formula & symmetry & functional & result \\
\hline
(10-14) MgCdO$_{2}$ surface & R-3m & r2SCAN+rVV10 & surface IP 5.16 eV \\
Ba$_{2}$Ca$_{2}$Sb$_{2}$O & I4/mmm & r2SCAN+rVV10 & largest phonon frequency in the Brillouin zone 344 cm^-1; highest zone-center longitudinal optical phonon frequency 333 cm^-1; mean vibrational frequency 141 cm^-1; Debye characteristic temperature from the first moment of the phonon spectrum 271 K; widest gap in the phonon density of states 0 cm^-1; phonon zero-point energy E$_{ZP}$ 26.3 meV per atom \\
RbBaCrO$_{4}$ & Pnma & HSE06 & theoretical band gap 2.15 eV \\
FePd$_{9}$Ag$_{2}$ & P4/mmm & r2SCAN with spin–orbit coupling & Fe orbital moment for magnetization along the c axis 0.050 μ_B \\